First-principles data

DFT-r2SCAN run on Rb2Mg5Pb3 (space group I4/mmm) finished: Im ε_inter at ħω = 3 eV = 20, Im ε_inter at ħω = 5 eV = 1.6
DFT-r2SCAN run on Zn2PtSr (space group Cmcm) finished: Im ε_inter at ħω = 3 eV = 7.4, Im ε_inter at ħω = 5 eV = 3.8
DFT-r2SCAN run on Pd2Au (space group Immm) finished: Im ε_inter at ħω = 0.5 eV = 53, Im ε_inter at ħω = 0.75 eV = 44, Im ε_inter at ħω = 1 eV = 35, Im ε_inter at ħω = 1.25 eV = 30, Im ε_inter at ħω = 1.5 eV = 25, Im ε_inter at ħω = 2 eV = 18
DFT-r2SCAN run on Ag5PdCa6 (space group Cmmm) finished: Im ε_inter at ħω = 3 eV = 4.2, Im ε_inter at ħω = 5 eV = 3.1
DFT-r2SCAN run on Re4LaGeSi (space group Amm2) finished: Im ε_inter at ħω = 0.5 eV = 24, Im ε_inter at ħω = 0.75 eV = 23, Im ε_inter at ħω = 1 eV = 22, Im ε_inter at ħω = 1.25 eV = 15, Im ε_inter at ħω = 1.5 eV = 13, Im ε_inter at ħω = 2 eV = 13
DFT-r2SCAN run on NiIn3Sn (space group C2/m) finished: Im ε_inter at ħω = 0.5 eV = 143, Im ε_inter at ħω = 0.75 eV = 81, Im ε_inter at ħω = 1 eV = 48, Im ε_inter at ħω = 1.25 eV = 37, Im ε_inter at ħω = 1.5 eV = 37, Im ε_inter at ħω = 2 eV = 27
DFT-r2SCAN run on CuPt3La2P4 (space group P-4m2) finished: Im ε_inter at ħω = 3 eV = 14, Im ε_inter at ħω = 5 eV = 8.6
DFT-r2SCAN run on ScPtIn (space group P-62m) finished: Im ε_inter at ħω = 3 eV = 13, Im ε_inter at ħω = 5 eV = 9.4
DFT-r2SCAN run on Al2Au7Cu2 (space group C2/m) finished: Im ε_inter at ħω = 3 eV = 8.3, Im ε_inter at ħω = 5 eV = 5.0
DFT-r2SCAN run on CsCl-type ZnGd finished: Im ε_inter at ħω = 0.5 eV = 22, Im ε_inter at ħω = 0.75 eV = 28, Im ε_inter at ħω = 1 eV = 28, Im ε_inter at ħω = 1.25 eV = 24, Im ε_inter at ħω = 1.5 eV = 22, Im ε_inter at ħω = 2 eV = 20
DFT-r2SCAN run on InRh6Mo (space group P4/mmm) finished: Im ε_inter at ħω = 0.5 eV = 64, Im ε_inter at ħω = 0.75 eV = 73, Im ε_inter at ħω = 1 eV = 73, Im ε_inter at ħω = 1.25 eV = 66, Im ε_inter at ħω = 1.5 eV = 55, Im ε_inter at ħω = 2 eV = 58
DFT-r2SCAN run on Al2CrTi3 (space group Cmmm) finished: Im ε_inter at ħω = 3 eV = 20, Im ε_inter at ħω = 5 eV = 6.5